DFT results

| compound | symmetry | functional | remark | result |
|---|---|---|---|---|
| GeSi4 | R3m | GFN1-xTB (tight binding) | - | cell volume (hexagonal axes) 672.3 Å³; number of formula units Z 6 |
| AgInSiS4 | I-4 | PET-OMat-S (machine-learned potential) | - | unit cell volume 327.9 Å³; number of atoms in the cell 14 |
| aluminum(III) oxide | R3m | SevenNet-l3i5 (machine-learned potential) | - | cell volume (hexagonal axes, Z = 3) 139.5 Å³; volume per atom 9.301 Å³ |
| In2BiAs | I-42d | r2SCAN | - | volume of the conventional unit cell (Z = 4) 530.1 Å³ |
| hafnium(IV) selenide | Pnma | rev-vdW-DF2 | - | unit-cell volume (Z = 4) 245.7 Å³ |
| TaIr4Al5 | P4/mmm | OFR2 | - | volume of the unit cell (Z = 1) 139.6 Å³; volume per atom 13.96 Å³ |
| ZrPtAl | Pnma | r2SCAN | - | unit cell volume 212.6 Å³; number of atoms in the cell 12 |
| beta-stannous selenide | Cmcm | rev-vdW-DF2 | - | unit cell volume 214.2 Å³; number of atoms in the cell 8 |
| Ga3AsSb2 | P3m1 | LDA | - | volume of the conventional unit cell 155.7 Å³; number of formula units Z 1 |
| Na2AgI4 | P6_3/mmc | r2SCAN | - | volume of the unit cell (Z = 2) 515.8 Å³ |
| Zr3Sn3Ta2N2 | Fmmm | HISS | - | unit cell volume 721.9 Å³; number of atoms in the cell 40 |
| LiSrN | P4_2/mmc | r2SCANh | - | volume of the conventional unit cell (Z = 2) 107.4 Å³ |
| Na7GdIn4 | C222_1 | PBE+U | - | unit cell volume (Z = 4) 1444 Å³ |
| chalcopyrite NaPN2 | I-42d | PET-OMAD-S (machine-learned potential) | - | volume of the unit cell 173.3 Å³; number of atoms in the cell 16 |
| GeSi5C2 | Pmm2 | PBEsol | - | conventional cell volume 118.0 Å³; number of formula units Z 1; volume per atom 14.75 Å³ |
| V10CuAu | C2/m | PBEsol | doubtful: it relaxed to a cell whose proportions differ from the given one's by over 8% | unit cell volume (Z = 2) 315.0 Å³; volume per atom 13.13 Å³ |
| VSiAs | P4/nmm | r2SCAN | - | volume of the unit cell 85.44 Å³; number of formula units Z 2 |
| TlLuSe2 | R-3m | rev-vdW-DF2 | - | unit cell volume (hexagonal axes) 332.5 Å³; number of atoms in the cell 12 |
| Li3ScTiV3Co5Ge5 | Imm2 | r2SCAN+rVV10 | - | cell volume (Z = 2) 487.8 Å³ |
| K2N2F | C2/m | optPBE-vdW | - | unit cell volume 189.9 Å³; number of atoms in the cell 10; volume per atom 18.99 Å³ |
| TaMo3 | P4/mmm | PBE | - | conventional cell volume (4 atoms) 65.27 Å³ |
| MgWAg2 | P2/m | r2SCAN | - | cell volume 1363 Å³; number of atoms in the cell 80; volume per atom 17.04 Å³ |
| CdSr2RhO5 | Immm | r2SCAN | - | unit-cell volume 255.7 Å³; number of atoms in the cell 18 |
| Cd4Te3Se | Pmm2 | HSE06+D3 | - | volume of the conventional unit cell 255.4 Å³; number of formula units Z 1 |
| PdPtB | Cm | PBEsol | - | unit cell volume (Z = 8) 303.9 Å³; volume per atom 12.66 Å³ |
| LiAlCr2V2O8 | C222_1 | r2SCAN+U | - | unit cell volume (Z = 4) 558.3 Å³; volume per atom 9.970 Å³ |
| Ba5Hg | C2/m | PET-OMat-S (machine-learned potential) | - | conventional cell volume (Z = 2) 658.0 Å³ |
| Mg2NiAu | Fm-3m | PET-OMAD-S (machine-learned potential) | - | unit cell volume (16 atoms) 247.0 Å³ |
| Sm2RuGe2 | C2/m | r2SCAN | - | conventional cell volume 432.8 Å³; number of atoms in the cell 20; volume per atom 21.64 Å³ |
| Gd5Si3 | P6_3/mcm | LDA | - | unit-cell volume 375.5 Å³; number of atoms in the cell 16 |
| Cd3Sb2Br6 | R-3m | vdW-DF3-opt2 | - | cell volume V (hexagonal axes, Z = 3) 991.3 Å³ |
| LiGeNO | Pmmn | PBEsol | - | conventional cell volume 69.72 Å³; number of formula units Z 2 |